Calculated properties

AuAlTe2 (Ibam), Sb on Te's site, in the growth that favours it most by r²SCAN+rVV10 with HSE06 band edges => defect formation energy E^f for a mid-gap Fermi level 1.28 eV
tetragonal TiAl(101)/SnSe(100) [Pnma] contact by r²SCAN+rVV10 with HSE06 band edges (remark: this method failed a lab check: a barrier's change between two metals on one substrate) => n-type Schottky barrier height 0.500 eV, p-type Schottky barrier height 0.483 eV